First-principles data

compound  symmetry  system  functional  remark  result
Ga1 Ir1 Nb6  #200  -  r2SCAN  -  unscreened Drude plasma energy 3.48 eV; energy of the lowest plasmon mode 22.04 eV; Q_LSP (−ε′/ε″) at 633 nm 0.33; fraction of incident sunlight absorbed by an opaque specimen 33 %; T_lum (film thickness 10 nm) 14 %; mean imaginary part of the interband dielectric function from 800 to 2500 nm 63
Al3 Ga1 Ge2 Sc3  #189  -  HSE06  doubtful: it includes the strain energy of another functional's geometry  ΔHf -0.60 eV per atom
Sc2TeO6 (scandium tellurate)  #136  F_O defect, 4f position, fractional coordinates 0.29, 0.29, 0, optimal growth conditions for forming this defect  r²SCAN with HSE06 band edges  -  formation energy (EF = Eg/2) 0.70 eV
Ni50Zr50 metallic glass  -  -  r2SCAN  a learned potential made the glass; this method failed its lab check  thermal conductivity κ at 600 K 9.43 W m-1 K-1
Rb3ThF7  Cm  -  HSE06  -  calculated band gap 8.02 eV
Hf2 S2 Se4 Ta1  #156  Va_Se^0 defect (site 4 of 4), 36-atom simulation cell  mBEEF  -  density of electronic states g(E) within roughly 0.4 eV on either side of the Fermi level 0.206 states/eV per atom
Al2 C1 N1 Ta4  #162  -  r2SCAN  -  V/N 14.0 A^3/atom
mohite (dicopper tin trisulfide)  -  anion: S  r²SCAN+rVV10  -  hydrolysis energy (forming H2S) 0.07 eV per H₂O
technetium(10-10)/magnesium oxide (100) Schottky contact  -  -  r²SCAN+rVV10 with HSE06 band edges  this method failed a lab check: a barrier's change between two metals on one substrate  n-type SBH 3.27 eV; p-type SBH 3.42 eV
B1 La1 S3  #33  temperature: 300 K  r2SCAN  -  cubic-to-harmonic force ratio in percent at classical thermal displacements 17; four-phonon share of heat-carrying phonon scattering in per cent 6; percent of lattice heat conduction due to interband phonon tunneling 11
LaMg8Pd4  I4/mmm  -  r2SCAN  -  modulus of elasticity in shear 26.6 GPa; elastic modulus 71.1 GPa; Poisson's coefficient ν 0.33; D_calc 4.99 g cm⁻³; bulk modulus 71.4 GPa; universal anisotropy index A^U 1.9
Bi1 Rh3 Te5  #10  -  r2SCAN  -  plasma frequency ωp 2.92 eV; Fermi velocity vF (rms) 3.82 ×10⁵ m/s; ρ0 × λ 23.7 ×10⁻¹⁶ Ω m²; plasma frequency along the direction where it is lowest 2.36 eV; Drude plasma energy (maximum over directions) 3.38 eV; resistivity × MFP along the best axis 18.7 ×10⁻¹⁶ Ω m²
10H-zinc sulphide  #186  S_i defect  r²SCAN with HSE06 band edges  -  N_unpaired (q = +1) 1; N_unpaired (q = 0) 0.00; N_unpaired (q = -2) 0.00
(100)-oriented Pd1 V5 surface  #12  film 17.7 angstroms in thickness  HSE06  -  WF 3.98 eV
K2NaTlI4  P2/m  -  r2SCAN  -  lowest zone-center optical phonon frequency (negative if imaginary) 27.42 cm-1; mean electronic dielectric constant ε∞ 3.322; direction-averaged n(0) 1.823
Co3 H4 Mn1  #221  -  r2SCAN  -  CIELAB lightness L* 82; color coordinate a* -1; b* value 3; chroma C* 3